DFT results

Bi2Sb2S3Te3 [Cm] by PET-OMat-S+D3(BJ) (machine-learned potential) => unit-cell volume 574.5 Å³, number of atoms in the cell 20
Si$_{4}$Sn$_{3}$Ge [P1] by HSE06 => unit-cell volume 202.3 Å³, number of formula units Z 1